Simulation summary

CrBiAsO6 [C2, monoclinic] was studied in r²SCAN+U, where its field gradient Vzz (Bi) equals -14.0 ×10²¹ V/m², its field gradient's asymmetry (Bi) equals 0.02, its quadrupole coupling size (Bi) equals 143 MHz, its highest NQR line (Bi) equals 23.8 MHz, its field gradient Vzz (Cr) equals -6.79 ×10²¹ V/m² and its field gradient's asymmetry (Cr) equals 0.07.

USb [Pm-3m, cubic] was studied in r²SCAN+rVV10, where its elastic constant (C11) equals 134 GPa, its elastic constant (C12) equals 63.2 GPa and its elastic constant (C44) equals 34.1 GPa.

MnNiF6 [R-3, rhombohedral] (start: r²SCAN) was studied in DFT (r²SCAN), where its band gap of the r2SCAN run from which G0W0 starts equals 1.94 eV.

W2Nb2C3 [R3m, rhombohedral] was studied in PET-OMAD-S (machine-learned potential), where its shear modulus (Hill average) equals 103.8 GPa, its Young's modulus (Hill average) equals 278.3 GPa, its elastic constant C11 equals 468.8 GPa, its elastic constant C12 equals 181.6 GPa, its elastic constant C13 equals 215.2 GPa and its elastic constant C33 equals 455.5 GPa.

Al3FeZn2O8 [R-3m, rhombohedral] was studied in r²SCAN+U, where its rms displacement along one axis at 298 K (Zn) equals 0.066 Å, its rms displacement along one axis at 298 K (Fe) equals 0.061 Å, its rms displacement along one axis at 298 K (Al) equals 0.059 Å and its rms displacement along one axis at 298 K (O) equals 0.063 Å.

Within r²SCAN with HSE06 band edges, Ti_i in TiBaO3 [Amm2, orthorhombic] (in the growth regime where the defect forms most readily) (remark: further charges may be stable; By its imaginary polar vibration the perfect crystal would distort at 0 K, and these numbers are for the undistorted form) is found to have a formation energy with Fermi level at valence band top (charge +4) of -7.87 eV and a formation energy with Fermi level at valence band top (charge +3) of -5.51 eV.

InLaO3 [P6_3cm, hexagonal] was studied in r²SCAN shifted to the HSE06 gap, where its onset of direct absorption at 1 per μm equals 3.95 eV, its theoretical onset above band gap equals 0.31 eV, its onset of direct absorption at 10 per μm equals 4.48 eV, its direct absorption at 589 nm equals 0.00 per μm and its efficiency of an ideal solar cell 0.5 μm thick by direct absorption equals 0.1 %.

Within r²SCAN, AuFrH3 [I4/mmm, tetragonal] is found to have an energy above hull of 0.0 meV/atom, a density of 7.07 g/cm³ and a formation energy with spin-orbit coupling of -0.241 eV/atom.

Within HSE, a sheet of HfZr2S6 is found to have an ionization potential of 7.10 eV.

Within r²SCAN, AgFrF6 [R-3m, rhombohedral] is found to have a nearest neighbours (Ag–F) of 1.89 Å and a nearest neighbours (Fr–F) of 3.12 Å.

Zn4RuY2 [P4/nmm, tetragonal] was studied in r²SCAN, where its elastic constant (C11) equals 174 GPa, its elastic constant (C12) equals 65.7 GPa, its elastic constant (C13) equals 63.8 GPa, its elastic constant (C33) equals 155 GPa, its elastic constant (C44) equals 48.6 GPa and its elastic constant (C66) equals 74.2 GPa.

Within r²SCAN, Heusler AlMnAu2 is found to have a magnetisation of 0.75 T and a spin polarisation at Fermi level of -31 %. As measured, AlMnAu2 (Fm-3m) has a saturation magnetisation of 0.406 T (low temperature, T to 0 K).

ScLaBa3S6 [R-3c, rhombohedral] was studied in r²SCAN+rVV10, where its electrons per atom (filled shells, S 3p) equals 5.1 and its band centre from the valence band top (filled shells, S 3p) equals -1.40 eV.

chalcopyrite GaCuSe2 (temp. 300 K) was studied in r²SCAN, where its median free path (heat carriers) equals 280 nm, its median speed (heat carriers) equals 2.5 km/s and its median lifetime (heat carriers) equals 120 ps.

Within r²SCAN, Ce5ON4 [Immm, orthorhombic] is found to have an electrons per atom (filled shells, Ce 5d) of 1.6, a band centre from the Fermi level (filled shells, Ce 5d) of -2.76 eV, an electrons per atom (filled shells, Ce 4f) of 1.1, a band centre from the Fermi level (filled shells, Ce 4f) of -0.76 eV, an electrons per atom (filled shells, O 2p) of 4.7 and a band centre from the Fermi level (filled shells, O 2p) of -5.11 eV.

Y2O3(110) on Si(110) was studied in r²SCAN+rVV10, where its work of separation equals 2.04 J/m², its shortest distance across equals 1.71 Å and its interface dipole equals -3.42 eV.

Within G₀W₀@r²SCAN, Ni2Te [P6_3/mmc, hexagonal] is found to have a lifetime of electrons at 2 eV by G0W0 of 5.4 fs, an inelastic mean free path of electrons at 2 eV by G0W0 of 3.9 nm, an inelastic mean free path of electrons at 5 eV by G0W0 of 1.7 nm, a lifetime of holes at 2 eV by G0W0 of 2.2 fs and an inelastic mean free path of holes at 2 eV by G0W0 of 0.3 nm.

BiIn5 [R32, rhombohedral] was studied in r²SCAN, where its resistivity times mean free path along worst axis equals 14.8 ×10⁻¹⁶ Ω m².

melt-quenched amorphous Ga–Ge–Zn–O (17.1 at.% Ga, 11.9 at.% Ge, 10.7 at.% Zn and 60.2 at.% O) was studied in r²SCAN+rVV10 (remark: a learned potential made the glass), where its density equals 5.04 g/cm³.

Within r²SCAN+rVV10, CaPbBr4 [C2/m] is found to have an electron mass (along b) of 0.36 m_e, an electron mass (at 12° from c) of 0.70 m_e and an electron mass (at 12° from the normal to the bc plane) of 3.0 m_e.

MgCdZn2 [I4/mmm] (on the lattice of MgAuZn2) was studied in r²SCAN, where its resistivity times mean free path, ρλ (in the basal plane) equals 8.357 10⁻¹⁶ Ω m² and its resistivity times mean free path, ρλ (along c) equals 7.992 10⁻¹⁶ Ω m².

SrPS4 [P-1, triclinic] was studied in r²SCAN+rVV10, where its distance to the next valence band equals 0.39 eV.

Within r²SCAN, Ir6FeCr5 [Immm, orthorhombic] is found to have a field gradient Vzz (Fe) of -1.10 ×10²¹ V/m² and a field gradient's asymmetry (Fe) of 0.72.

The (110) surface of BaPd2P4 [I4/mmm] (ending in Ba over 2 P and, on the other side, ending in 2 P over 2 Pd) was studied in r²SCAN, where its mean surface energy equals 0.72 J/m² and its mean tensile surface stress averaged over directions equals -0.5 N/m.